According to r²SCAN+rVV10, Ba₄C₇ (I4̄2d, tetragonal) has a net moment of 0.00 μB/formula unit.

At the r²SCAN+rVV10 level, VRbCl₆ (F4̄3m, cubic) shows a magnetic moment of 0.00 μB per formula unit.

At the GGA-PBEsol level, BiFeTi₃Sc₃Sb (P6̄2c, hexagonal) (remark: another spin order may be lower) shows a total spin moment of 2.16 μB per formula unit.

According to revTPSS, MnCo2Pb (Fm-3m) has a total spin moment of 5.17 μB per formula unit.

At the HSE level, FeNb₅ (P4/mmm, tetragonal) (remark: doubtful) shows a net magnetic moment of 0.25 μB/formula unit.

At the r²SCAN level, Na3TaO4 (C2/m) shows a magnetic moment per formula unit of 0.00 μB.

According to r²SCAN+rVV10, VRhS₄ (P2₁/m, monoclinic) has a total magnetic moment per formula unit of 0.00 μ_B.

At the r²SCAN level, W3Re5C8 (P-6m2) shows a magnetic moment of 0.00 μB/formula unit.